Calculated properties

Calculations on In1 Pd2 Pt3 (space group Fddd) (at p = 5 GPa) with PBEsol+DMFT yield a γ of 8.472 mJ/(mol K²). With PBEsol+DMFT, we obtain for C2 Ga2 Ta5 Ti1 (space group Amm2) a γ of 10.75 mJ/(mol K²). With PBEsol+DMFT, we obtain for Al2 Ni1 (space group I4/mcm) a γ of 2.808 mJ/(mol K²). Calculations on Mo1 N1 (space group Pnma) with PBEsol+DMFT yield a γ of 1.980 mJ/(mol K²). With PBEsol+DMFT, we obtain for Ca1 Ge2 Ni1 Sn1 (space group I4mm) a γ of 4.825 mJ/(mol K²). Calculations on Ag1 Co2 Si4 (space group R3̄m) with PBEsol+DMFT yield a γ of 7.707 mJ/(mol K²). Calculations on Ge1 Sn2 Ti3 Zr3 (space group P6̄2m) with PBEsol+DMFT yield a γ of 12.960 mJ/(mol K²). With PBEsol+DMFT, we obtain for ZrTi2CuN (space group P4/mmm) a γ of 11.910 mJ/(mol K²). With PBEsol+DMFT, we obtain for PdPt2AgO6 (space group Cmmm) (+0.8% biaxial strain in the (001) plane) a γ of 13.88 mJ/(mol K²). Calculations on Br6 Mo1 Na2 (space group R3̄) with PBEsol+DMFT yield a γ of 114.84 mJ/(mol K²). Calculations on Co4 Ni1 (space group Immm) (under biaxial strain of +2.4% in the (100) plane, other dimensions fixed) with PBEsol+DMFT yield a γ of 101.70 mJ/(mol K²). With PBEsol+DMFT, we obtain for Cu1 Ni6 Ru1 (space group P4/mmm) a γ of 38.856 mJ/(mol K²). Calculations on Mo1 Te4 V1 (space group P3̄m1) (+1% isotropic strain within the (0001) plane) with PBEsol+DMFT yield a γ of 20.958 mJ/(mol K²). With PBEsol+DMFT, we obtain for Ir2PtNiSi4 (space group Amm2) a γ of 5.904 mJ/(mol K²). With PBEsol+DMFT, we obtain for Al1 Mg1 Ni2 (space group P6₃/mmc) a γ of 5.996 mJ/(mol K²). Calculations on Co2 Fe3 Mn1 (space group Cmmm) with PBEsol+DMFT yield a γ of 45.054 mJ/(mol K²). With PBEsol+DMFT, we obtain for As1 Pd1 Pt2 Te1 (space group P2₁/m) (in the unit cell of PdNi₂AsTe) a γ of 6.405 mJ/(mol K²). With PBEsol+DMFT, we obtain for a (110)-oriented surface of Co1 Ge2 Ir1 (space group P4/mmm) (8.2 Å thick layer) a γ of 8.228 mJ/(mol K²). Calculations on ScZrNi2 (space group Fm-3m) with PBEsol+DMFT yield a γ of 9.760 mJ/(mol K²). With PBEsol+DMFT, we obtain for Co2Ga2Se5 (space group P-3m1) a γ of 44.685 mJ/(mol K²). Calculations on RhPt2Sn (space group P4/mmm) with PBEsol+DMFT yield a γ of 7.088 mJ/(mol K²). Calculations on FeCoSi (space group Pnma) (at 7.5 GPa) with PBEsol+DMFT yield a γ of 16.062 mJ/(mol K²). Calculations on Ge1 La1 N1 Ru1 (space group P4/nmm) with PBEsol+DMFT yield a γ of 3.520 mJ/(mol K²). With PBEsol+DMFT, we obtain for N2 O1 Sn1 Ti4 (space group P6̄m2) a γ of 12.456 mJ/(mol K²).